Calculated properties

[HSE06] Rb2CuTaSe4 (Fddd), point defect N(Se) (remark: further charges may be stable): acceptor ionization energy (0/−) = 0.92 eV, (0/−) CTL below the CBM = 1.99 eV
[r2SCAN+rVV10 with HSE06 band edges] P-421c Pd4S(110) on P63/m Si3N4(10-10) (remark: this method failed a lab check: a barrier's change between two metals on one substrate): n-type barrier height = 3.85 eV, p-type barrier height = 1.94 eV
[r2SCAN] Mg2GaVO6 (R3), evaluated at temperature T = 300 K: ω at 50% κph accumulation = 75 cm^-1, ω at 90% κph accumulation = 266 cm^-1
[r2SCAN+rVV10] Y8CAs3Te4 (R-3m): theoretical band-gap energy = 0.0 eV
[r2SCAN+rVV10] RbNaPbSe2 (C2/m): EFG tensor eigenvalue Vzz for Rb = -3.23 ×10²¹ V/m², EFG asymmetry parameter η at the Rb site = 0.26, unsigned quadrupole coupling constant (QCC) of Rb = 10.4 MHz, frequency of the uppermost Rb NQR line = 5.27 MHz, EFG tensor eigenvalue Vzz for Na = 0.34 ×10²¹ V/m², EFG asymmetry parameter η at the Na site = 0.86
[r2SCAN] ScHfAu6 (C2/m): spectral width of the hyperbolic regime = 0.00 eV, avg. Im ε_inter for λ from 800 to 2500 nm = 35
[r2SCAN] Cu2NiPS4 (I-4): second-order elastic constant C16 = -0.8 GPa
[r2SCAN] Fr3PuF7 (Cm): m*_DOS (electrons) = 23 m0, Nc at room temperature = 2.7e+21 per cm³, splitting between the lowest CB and the next like-spin CB = 0.14 eV, separation between the spin-up and spin-down conduction band minima = 0.90 eV, hole eff. mass = 31 m0, hole density-of-states effective mass = 17 m0